Simulation summary

| compound | space group | method | result |
|---|---|---|---|
| C14H2F10N2 | P2_1/c | r2SCAN+rVV10 | average C Bader charge 0.57 e; average H Bader charge 0.12 e; average N Bader charge -0.80 e; average F Bader charge -0.66 e |
| Ca2CoSi2 | C2/m | r2SCAN | average Ca Bader charge 1.32 e; average Co Bader charge -0.65 e; average Si Bader charge -1.00 e |
| La3CuGa | P21/m | r2SCAN | average La Bader charge 0.85 e; average Cu Bader charge -1.10 e; average Ga Bader charge -1.43 e |
| SrBi2Te4 | R-3m | r2SCAN+rVV10 | average Sr Bader charge 1.44 e; average Bi Bader charge 0.83 e; average Te Bader charge -0.78 e |
| NiSnTe4 | P2/m | r2SCAN+rVV10 | average Ni Bader charge 0.11 e; average Sn Bader charge 0.78 e; average Te Bader charge -0.22 e |
| RaCe2Mn2O7 | I4/mmm | r2SCAN+U | average Ra Bader charge 1.60 e; average Ce Bader charge 2.15 e; average Mn Bader charge 1.73 e; average O Bader charge -1.34 e |
| AlSBr | C2/m | r2SCAN+rVV10 | average Al Bader charge 2.35 e; average S Bader charge -1.57 e; average Br Bader charge -0.78 e |
| glaserite-type K1.5Na0.5SeO4 | P-3m1 | r2SCAN | average K Bader charge 0.88 e; average Na Bader charge 0.90 e; average Se Bader charge 2.95 e; average O Bader charge -1.18 e |
| CaLa4Mg2 | R-3m | r2SCAN | average Ca Bader charge 1.22 e; average La Bader charge 0.19 e; average Mg Bader charge -0.99 e |
| Cu2Cr3HfSe8 | R-3m | r2SCAN | average Cu Bader charge 0.50 e; average Cr Bader charge 1.25 e; average Hf Bader charge 2.09 e; average Se Bader charge -0.86 e |
| Hf3ZrCN3 | Pm-3m | r2SCAN | average Hf Bader charge 2.06 e; average Zr Bader charge 2.00 e; average C Bader charge -2.23 e; average N Bader charge -1.98 e |
| Rh2AuAl8 | C2/m | r2SCAN | average Au Bader charge -2.84 e |
| NaBa3PdO6 | R-3c | r2SCAN | average Na Bader charge 0.86 e; average Ba Bader charge 1.55 e; average Pd Bader charge 1.49 e; average O Bader charge -1.17 e |
| Ho6CoBi2 | P-62m | r2SCAN+rVV10 | average Ho Bader charge 1.07 e; average Co Bader charge -2.59 e; average Bi Bader charge -1.92 e |
| Ba4RhSn | C2/c | r2SCAN | average Ba Bader charge 0.92 e; average Rh Bader charge -1.60 e; average Sn Bader charge -2.08 e |
| Rb3KCu2F9 | P-3m1 | r2SCAN | average Rb Bader charge 0.91 e; average K Bader charge 0.88 e; average Cu Bader charge 1.58 e; average F Bader charge -0.75 e |
| Mn2Fe4Al2C | P4/mmm | r2SCAN | average Mn Bader charge 0.38 e; average Fe Bader charge -0.30 e; average Al Bader charge 0.99 e; average C Bader charge -1.54 e |
| Mn2GaN | C2/m | r2SCAN | average Mn Bader charge 0.95 e; average Ga Bader charge -0.35 e; average N Bader charge -1.55 e |
| C11H11N3O6S | Cc | r2SCAN+rVV10 | average C Bader charge 0.21 e; average H Bader charge 0.27 e; average O Bader charge -1.07 e; average N Bader charge -0.77 e; average S Bader charge 3.38 e |
| Sc2PtAuGa4 | Amm2 | r2SCAN | average Sc Bader charge 1.59 e; average Pt Bader charge -1.70 e; average Au Bader charge -1.52 e; average Ga Bader charge 0.01 e |
| Sr3GeI8 | C222 | r2SCAN+rVV10 | average Sr Bader charge 1.54 e; average Ge Bader charge 0.78 e; average I Bader charge -0.67 e |
| SrVO2(PO4) | P2_1/c | r2SCAN | average Sr Bader charge 1.72 e; average V Bader charge 2.32 e; average P Bader charge 3.87 e; average O Bader charge -1.32 e |
| LiTl2CuTe2 | Ibam | r2SCAN+rVV10 | average Li Bader charge 0.87 e; average Tl Bader charge 0.41 e; average Cu Bader charge 0.22 e; average Te Bader charge -0.96 e |
| Sr2CdAs2 | Cmc2_1 | r2SCAN+rVV10 | average Sr Bader charge 1.42 e; average Cd Bader charge 0.26 e; average As Bader charge -1.55 e |